First-principles data

According to r²SCAN, SrBa3Ti4O12 [Amm2] has a calculated lowest direct bandgap of 2.239 eV.

At the LDA level, Ca4H6BrCl [C2/m] ((010)-plane biaxial strain: +1.5%, cell clamped out of plane) shows a calculated lowest direct bandgap of 1.478 eV.